Compound, Symmetry, Method, Result
PbCdSn2TeSe3, Pmmm, r2SCAN meta-GGA, unit cell volume (Z = 1) 223.5 Å³; volume per atom 27.94 Å³
monoclinic Sc3InN4, No. 12, PET-OMat-S (machine-learned potential), volume of the conventional unit cell 190.4 Å³; number of formula units Z 2
trigonal Ga2AlP2Sb, No. 156, DFT (PBE), conventional cell volume 142.3 Å³; number of atoms in the cell 6
AlNb2N3, R-3m, r2SCAN meta-GGA, "cell volume (hexagonal axes, 18 atoms) 177.7 Å³; volume per atom 9.870 Å³"
PbC2O4, P-1, rev-vdW-DF2, volume of the unit cell 184.3 Å³; number of atoms in the cell 14
anti-Ruddlesden-Popper Ba4Bi2O, -, MACE-MPA-0 (machine-learned potential), unit cell volume 538.3 Å³; number of formula units Z 2
rhombohedral CsCdAs3O6, No. 146, MACE-MPA-0+D3(BJ) (machine-learned potential), conventional cell volume (hexagonal axes) 671.4 Å³; number of atoms in the cell 33
orthorhombic KRhGe, No. 62, r2SCAN meta-GGA, unit cell volume 346.8 Å³; number of atoms in the cell 12
PrOs4B4, P42/n, r2SCAN meta-GGA, unit-cell volume 231.1 Å³; number of atoms in the cell 18
orthorhombic Mn(OH)Cl, No. 31, r2SCAN+U+rVV10, unit cell volume (8 atoms) 105.4 Å³
Sc2FeAl4Sn2, I4/mmm, HSEsol, unit cell volume (18 atoms) 329.4 Å³
rhombohedral BaZr(BO3)2, No. 166, HSE06 hybrid DFT, "cell volume (hexagonal axes, Z = 3) 395.4 Å³"
AgCu2, I4/mmm, DFT (PBEsol), unit cell volume (Z = 2) 78.99 Å³
tetragonal Pt9Cu2Ag, No. 123, r2SCAN meta-GGA, cell volume V 177.8 Å³; number of atoms in the cell 12
monoclinic ordered In2Sn0.5Ge0.5SiO7, No. 8, DFT (PBEsol), volume of the conventional unit cell 565.9 Å³; number of atoms in the cell 44
tetragonal NaAuS2, No. 127, BEEF-vdW, unit cell volume (8 atoms) 177.0 Å³
monoclinic Pt2CoNi, No. 10, SevenNet-l3i5 (machine-learned potential), unit cell volume (Z = 1) 54.25 Å³
tetragonal CaCuPN, No. 129, r2SCAN meta-GGA, unit-cell volume 114.0 Å³; number of formula units Z 2
monoclinic PbFeF5, No. 15, r2SCAN+U, volume of the conventional unit cell (28 atoms) 447.4 Å³; volume per atom 15.98 Å³
tetragonal BeHg3Te4, No. 121, MS0, unit cell volume (Z = 2) 491.5 Å³; volume per atom 30.72 Å³
cubic Mg2AuAg, No. 225, EAM (force field), unit cell volume (16 atoms) 309.9 Å³; volume per atom 19.37 Å³
trigonal Ga3PAs2, No. 156, MS2, conventional cell volume 133.2 Å³; number of formula units Z 1
trigonal Ga3BN3P, No. 156, PBEsol+D3(BJ)-ATM, conventional cell volume (8 atoms) 90.95 Å³
monoclinic NaAgP2S6, No. 5, HSE06 hybrid DFT, unit cell volume (20 atoms) 518.4 Å³